[r2SCAN+rVV10] P42/nmc Zn3P2(001) on Fd-3m Ge(100): ideal work of separation = 1.35 J/m2, closest atomic contact across the interface = 2.38 angstrom, interface dipole potential step ΔV = -0.770 eV
[r2SCAN+rVV10] cubic Mo₃Al₂C(100) on a tetragonal WB(001) substrate: ideal work of separation = 4.20 J/m2, closest atomic contact across the interface = 1.65 angstrom, ΔΦ (Mo₃Al₂C relative to WB) = -0.342 eV
[r2SCAN+rVV10] Au(111) on W2C(111) (ζ-Fe2N structure): ideal work of separation = 2.89 J/m2, work of adhesion (limited to the metal's work of cohesion) = 2.45 J/m2, wetting angle θ = 0 °, interlayer distance at the interface = 1.76 angstrom
[r2SCAN+rVV10] cubic TiN(100) on a tetragonal CoPt(001) substrate: ideal work of separation = 2.90 J/m2, closest atomic contact across the interface = 1.91 angstrom, ΔΦ (TiN relative to CoPt) = -1.70 eV
[r2SCAN+rVV10] orthorhombic HfSi(001) on an orthorhombic GeSe(100) substrate (remark: this method failed a lab check: work of separation): ideal work of separation = 1.48 J/m2
[r2SCAN+rVV10] CuAu(101)/ZrN(001) (rock salt structure): ideal work of separation = 2.23 J/m2, work of adhesion (limited to the metal's work of cohesion) = 2.23 J/m2, wetting angle θ = 54 °, interlayer distance at the interface = 2.65 angstrom
[r2SCAN+rVV10] trigonal BeF₂(10-10) on a monoclinic ScTaO₄(010) substrate: ideal work of separation = 1.58 J/m2, closest atomic contact across the interface = 1.66 angstrom, interface dipole potential step ΔV = 2.02 eV
[r2SCAN+rVV10] cubic NdS(100) on an orthorhombic Ta₃N₅(001) substrate (remark: this method failed a lab check: work of separation): ideal work of separation = 1.77 J/m2
[r2SCAN+rVV10] cubic Cu(100) on a cubic TbAs(100) substrate: ideal work of separation = 1.96 J/m2, closest atomic contact across the interface = 2.50 angstrom, ΔΦ (Cu relative to TbAs) = 0.591 eV
[r2SCAN+rVV10] orthorhombic ScGe(111) on a hexagonal BN(0001) substrate (remark: this method failed a lab check: work of separation): ideal work of separation = 0.310 J/m2
[r2SCAN+rVV10] P4/mmm MnIr(110) on Pnma Bi2S3(100) (remark: this method failed a lab check: work of separation): ideal work of separation = 2.16 J/m2
[r2SCAN+rVV10] Rh(111)/SrHfO₃(001) (orthorhombic perovskite structure) (remark: this method failed a lab check: a work of adhesion's change between two substrates): ideal work of separation = 1.58 J/m2, work of adhesion (limited to the metal's work of cohesion) = 1.58 J/m2, wetting angle θ = 114 °
[r2SCAN+rVV10] cubic GeTe(100) on a cubic PtAs₂(100) substrate: ideal work of separation = 1.51 J/m2, closest atomic contact across the interface = 2.56 angstrom, interface dipole potential step ΔV = -0.435 eV
[r2SCAN+rVV10] orthorhombic NaMgF₃(001) on a rhombohedral BiFeO₃(11-20) substrate: ideal work of separation = 1.73 J/m2, closest atomic contact across the interface = 1.99 angstrom, interface dipole potential step ΔV = -0.835 eV
[r2SCAN+rVV10] monoclinic NbTe₂(20-1) on a cubic Cu(111) substrate: ideal work of separation = 1.29 J/m2, closest atomic contact across the interface = 2.55 angstrom, ΔΦ (NbTe₂ relative to Cu) = 0.17 eV
[r2SCAN+rVV10] InSe(0001) [P-6m2] on a cubic GaAs(111)B substrate: ideal work of separation = 0.351 J/m2, closest atomic contact across the interface = 2.55 angstrom, interface dipole potential step ΔV = -0.544 eV
[r2SCAN+rVV10] Ru(0001)/TaB(101) (CrB structure): ideal work of separation = 4.70 J/m2, work of adhesion (limited to the metal's work of cohesion) = 4.70 J/m2, wetting angle θ = 63 °, interlayer distance at the interface = 1.76 angstrom
[r2SCAN+rVV10] cubic CdF₂(110) on a monoclinic InTaO₄(110) substrate: ideal work of separation = 2.11 J/m2, closest atomic contact across the interface = 2.15 angstrom, interface dipole potential step ΔV = -0.730 eV
[r2SCAN+rVV10] cubic ZrRu(100) on a cubic HfB₁₂(100) substrate: ideal work of separation = 4.74 J/m2, closest atomic contact across the interface = 2.05 angstrom, ΔΦ (ZrRu relative to HfB₁₂) = -0.500 eV
[r2SCAN+rVV10] orthorhombic RuAl₂(101) on a tetragonal Ca₃BN₃(110) substrate: ideal work of separation = 1.51 J/m2, closest atomic contact across the interface = 1.93 angstrom, interface dipole potential step ΔV = 2.93 eV
[r2SCAN+rVV10] tetragonal HfSiS(001) on a cubic Gd₂Ti₂O₇(100) substrate (remark: this method failed a lab check: work of separation): ideal work of separation = 1.19 J/m2
[r2SCAN+rVV10] orthorhombic Bi₂S₃(100) on a tetragonal ZnGeAs₂(110) substrate: ideal work of separation = 0.50 J/m2, closest atomic contact across the interface = 2.31 angstrom
[r2SCAN+rVV10] trigonal Sb₂Te(0001) on a cubic Nb₃Ge(111) substrate: ideal work of separation = 2.26 J/m2, closest atomic contact across the interface = 2.83 angstrom, ΔΦ (Sb₂Te relative to Nb₃Ge) = 0.36 eV
[r2SCAN+rVV10] monoclinic Ca₃WO₆(10-1) on a tetragonal AlGaAs₂(100) [zincblende (110)] substrate: ideal work of separation = 1.82 J/m2, closest atomic contact across the interface = 1.76 angstrom, interface dipole potential step ΔV = -1.56 eV
[r2SCAN+rVV10] SiO₂(001) [I-42d] on a tetragonal Ga₂AsP(001) [zincblende (100)] substrate: ideal work of separation = 0.76 J/m2, closest atomic contact across the interface = 1.83 angstrom, interface dipole potential step ΔV = 1.05 eV
[r2SCAN+rVV10] cubic TiC(100) on a tetragonal ZnGa₂Te₄(100) substrate (remark: this method failed a lab check: work of separation): ideal work of separation = 0.259 J/m2
[r2SCAN+rVV10] rhombohedral Ti₅Al₂C₃(0001) on a TaN(10-11) [P-62m] substrate: ideal work of separation = 4.20 J/m2, closest atomic contact across the interface = 1.91 angstrom, ΔΦ (Ti₅Al₂C₃ relative to TaN) = 0.788 eV
[r2SCAN+rVV10] cubic RbBr(100) on a cubic MgS(100) substrate: ideal work of separation = 0.240 J/m2, closest atomic contact across the interface = 2.85 angstrom, interface dipole potential step ΔV = -0.887 eV
[r2SCAN+rVV10] Pt(001) on Li2O(111) (antifluorite structure) (remark: this method failed a lab check: a work of adhesion's change between two substrates): ideal work of separation = 1.09 J/m2, work of adhesion (limited to the metal's work of cohesion) = 1.09 J/m2, wetting angle θ = 124 °
[r2SCAN+rVV10] tetragonal TiH₂(101) on a cubic LiCl(100) substrate (remark: this method failed a lab check: work of separation): ideal work of separation = 0.25 J/m2
[r2SCAN+rVV10] P6222 TaGe2(0001) on P-3c1 Mg4Nb2O9(0001) (remark: this method failed a lab check: work of separation): ideal work of separation = 1.30 J/m2
[r2SCAN+rVV10] trigonal Ta₂N(0001) on a cubic Au(111) substrate: ideal work of separation = 4.48 J/m2, closest atomic contact across the interface = 2.82 angstrom, ΔΦ (Ta₂N relative to Au) = -0.0285 eV